crystal & space group & system & method & remark & result \\
\hline
InNbO4 & P2/c & under an applied pressure of 2 GPa & CHGNet 0.3.0 (machine-learned potential) & - & frequency of the lowest Γ-point optical mode (negative values denote imaginary frequencies) 97.97 cm⁻¹ \\
CoPt8 & I4/mmm & - & MEAM (force field) & - & frequency of the lowest Γ-point optical mode (negative values denote imaginary frequencies) 101.2 cm⁻¹ \\
RbUO3Cl & P2_1/m & - & r²SCAN shifted to the HSE06 gap & - & direct absorption edge (α = 1 μm⁻¹) 3.90 eV; theoretical energy difference ΔE (absorption onset minus band gap) 0.09 eV; direct absorption edge (α = 10 μm⁻¹) 4.26 eV; direct contribution to the absorption coefficient at 589 nm 0.00 per μm; ideal solar cell efficiency η (thickness L = 0.5 μm, direct absorption) 0.1 % \\
Na3MnGa3O8 & R-3m & - & r²SCAN+U & - & formation enthalpy -2.1 eV per atom \\
MoVS4 & P2/m & - & DFT-LDA & - & density of electronic states g(E) within roughly 0.2 eV on either side of the Fermi level 0.591 states/eV per atom \\
PdPtB & Pmn21 & - & r2SCAN meta-GGA & metallic, and in good metals electrons carry most of the heat & bulk modulus divided by modulus of rigidity 4.48; longitudinal sound velocity 4.50 km s⁻¹; transverse sound velocity 1.87 km s⁻¹; average acoustic velocity 2.11 km s⁻¹; Debye characteristic temperature 268 K; theoretical minimum κL 0.83 W/(m K) \\
In6TeO12 & R-3 & Mg on In's site & r²SCAN with HSE06 band edges & - & unpaired-spin count for q = +2 1; unpaired-spin count for q = +1 0.00; unpaired-spin count for q = 0 1; unpaired-spin count for q = -1 0.00 \\
BaBi2F8 & C2/m & holes & HSE06 with spin–orbit coupling & - & S (300 K, doping 1e+18 cm⁻³) 614 μV K⁻¹; S (300 K, doping 1e+19 cm⁻³) 417 μV K⁻¹; S (300 K, doping 1e+20 cm⁻³) 226 μV K⁻¹; S (300 K, doping 1e+21 cm⁻³) 69 μV K⁻¹ \\
melt-quenched amorphous (Al2O3)0.242(ZnO)0.46(SiO2)0.298 & - & - & r²SCAN+rVV10 & a learned potential made the glass & density 3.636 g/cm^3; E 104.473 GPa; mean coordination of the cations 4.252; mean nearest-neighbour bond distance 1.828 angstrom; formation energy -2.640 eV per atom \\
Sc2Rh5AlB2(110) surface & P4/mbm & terminated by a half layer of Al, with ScRh2 beneath & r2SCAN meta-GGA & - & direction-averaged surface stress (tensile positive) 1.9 N/m \\
melt-quenched amorphous (SiO2)0.73(BaO)0.17(GeO2)0.1 & - & - & r²SCAN+rVV10 & a learned potential made the glass & density 3.12 g/cm^3 \\
Y6GaBi2 & P-62m & - & r²SCAN+rVV10 & - & Y 4d PDOS per atom integrated over occupied states 2.1; centre of gravity of the occupied Y 4d states with respect to the Fermi energy -1.90 eV; Ga 4s PDOS per atom integrated over occupied states 1.2; centre of gravity of the occupied Ga 4s states with respect to the Fermi energy -6.53 eV; Ga 4p PDOS per atom integrated over occupied states 2.6; centre of gravity of the occupied Ga 4p states with respect to the Fermi energy -1.80 eV \\
Ga2Te2S & Cc & - & r²SCAN with spin–orbit coupling & - & valence-band spin splitting 0.00 meV; valence-band linear Rashba/Dresselhaus spin-splitting coefficient 0.20 eV Å; spin-orbit-induced spin splitting in the conduction band 25 meV; CB spin-splitting coefficient α 0.47 eV Å \\
Cs2NaCrF6 & R-3m & - & r²SCAN+U & - & depth of the opposite-spin VBM below the overall VBM 2.24 eV; opposite-spin conduction band edge above the CBM 0.86 eV \\
HoHg3 & P6_3/mmc & - & r2SCAN meta-GGA & - & Ho 5d PDOS per atom integrated over occupied states 2.8; centre of gravity of the occupied Ho 5d states with respect to the Fermi energy -2.51 eV; Hg 5d PDOS per atom integrated over occupied states 9.9; centre of gravity of the occupied Hg 5d states with respect to the Fermi energy -7.76 eV \\
NaAgSe & Cmme & - & N12 & - & theoretical minimum direct band gap 2.268 eV \\